Computed values

Mg₂Ti₃O₈ (No. 186), neutral point defect V_O, 6c site (0.16, 0.84, 0.27), under O-rich conditions by DFT (r2SCAN) -> formation energy 5.4 eV
CaCuMnTe₃ (No. 11) by r²SCAN+rVV10 -> rms displacement at 298 K (Mn, a) 0.134 Å, rms displacement at 298 K (Mn, b) 0.112 Å, rms displacement at 298 K (Mn, c) 0.137 Å, rms displacement at 298 K (Te, a) 0.129 Å, rms displacement at 298 K (Te, b) 0.111 Å, rms displacement at 298 K (Te, c) 0.116 Å
sodium hexahydroxyplatinate (Na₂Pt(OH)₆) (No. 147) by r²SCAN and r²SCAN+rVV10 -> highest polar longitudinal frequency 3611 cm-1
Sr₂Al₆O₁₁ (No. 58) by DFT (r2SCAN) -> mean on site force constant (Sr) 98 N/m, mean on site force constant (Al) 427 N/m, mean on site force constant (O) 279 N/m
Li₂CdFeF₆ (No. 1) by r²SCAN+U -> electron mass (at 13° from c) 0.57 m_e, electron mass (at 24° from a) 0.58 m_e, electron mass (at 13° from the normal to the ac plane) 0.59 m_e
Y3AlO6 (R-3), at 9 GPa by DFT (r2SCAN) -> enthalpy relative to the R3 structure -59.54 meV/atom
Ag₆BiO₈(CO₃) (No. 160) by r²SCAN+rVV10 (remark: the magnetic order is undecided) -> net magnetic moment 0.0 μB/atom
C₁₀H₂₀Cl₂CuN₄O₁₀ (No. 2) by r²SCAN+rVV10 -> net magnetic moment 0.0 μB/atom
LuCrOS2 (C2/m) by DFT (r2SCAN) -> mean Bader charge (Lu) 2.12 e, mean Bader charge (Cr) 1.48 e, mean Bader charge (O) -1.36 e, mean Bader charge (S) -1.11 e
KB₄O₆F (No. 9) by DFT (r2SCAN) -> formation energy -2.7 eV/atom
Na₃MoH₈ (No. 121) by hybrid DFT (HSE06) -> sizes of the largest moments within atomic spheres (Mo) 0.38 μB
Ba₆RhO₂ (No. 2) by r²SCAN+rVV10 -> field gradient Vzz (Rh) 2.63 ×10²¹ V/m², field gradient's asymmetry (Rh) 0.34